crystal & space group & theory & Fröhlich coupling constant α_h & Fröhlich α for electrons \\
\hline
beta-SrCN2 & R-3m & r²SCAN & 3.9 & 2.6 \\
pyrite-type SiN2 & - & r²SCAN & 1.0 & 0.92 \\